Computed values

compound; space group; system; method; remark; result
CaZn2Ga2; Fmmm; -; PBEsol; -; "lattice parameter a 5.763 Å; cell length b 5.775 Å; unit-cell edge length c 11.07 Å; ρ_calc 5.594 g/cm3; nearest-neighbor distance averaged over all atoms 2.619 Å; average nearest-neighbor distance around Ga (CN = 8) 2.726 Å"
orthorhombic Zn3Ag2; Immm; -; r2SCAN; -; "V_zz at the Ag nucleus 1.33 ×10²¹ V/m²; electric field gradient asymmetry η at the silver nucleus 0.23"
RhS2; Pa-3; -; r2SCAN; -; "S–S nearest-neighbor distance 2.14 Å; minimum rhodium–sulfur bond distance d_min 2.42 Å"
monoclinic MnNaGe2O6 (11-1) surface; C2/c; NaO termination above Ge; r²SCAN+U; -; "Na surface-atom displacement along the outward normal, referenced to the slab center 0.25 Å; O surface-atom displacement along the outward normal, referenced to the slab center -0.19 Å"
rhombohedral In6MgTe7; R-3; -; r2SCAN; -; formation enthalpy -0.47 eV atom⁻¹
monoclinic Bi2Sr2O5; P21/m; point defect Cl_O, site 4f at 0.19 0.51 0.93, in the growth that favours it most; r²SCAN with HSE06 band edges; -; "E_f(q = +1, E_F = E_VBM) -0.12 eV; E_f(q = 0, E_F = E_VBM) 2.50 eV; E_f(q = -1, E_F = E_VBM) 5.35 eV"
a-Hf0.46Al0.44La0.05Si0.05O1.63N0.09; -; -; r²SCAN+rVV10; a learned potential made the glass; "high-frequency relative permittivity (ε_∞) 3.74; static dielectric constant ε_0 16.0"
AgF; P63/mmc; +2.4% biaxial strain in the (0001) plane, other dimensions held; PBEsol; -; min. optical phonon freq. at Γ (imag. as negative) 43.24 cm-1
hexagonal MnNa6Te4; P63mc; -; r²SCAN+rVV10; -; "largest sphere-integrated spin magnetic moment 4.32 μ_B; stabilization energy of the best altermagnetic state over the best competing magnetic state -0.3 meV per magnetic atom"
rhombohedral Al5W; R32; +1.2% uniaxial strain along [1-100]; OFR2; -; "N(E) within ~0.2 eV of E_F 0.260 states/eV per atom; E(ε) − E(0) 1.204 meV per atom; stress along the uniaxial loading direction (positive for tension) 2.287 GPa"
In (001)/BaSnO3 (100) stack; -; -; r²SCAN+rVV10; this method failed a lab check: work of separation; work of separation 1.20 J/m²
orthorhombic CrIn2CaF6; Pmmn; -; r²SCAN+U; -; "modulus of the indium nuclear quadrupole coupling e²Qq/h 195 MHz; maximum indium nuclear quadrupole resonance (NQR) frequency 32.4 MHz; V_zz at the Cr nucleus -2.07 ×10²¹ V/m²; electric field gradient asymmetry η at the chromium nucleus 0.38; modulus of the chromium nuclear quadrupole coupling e²Qq/h 7.49 MHz; maximum chromium nuclear quadrupole resonance (NQR) frequency 3.84 MHz"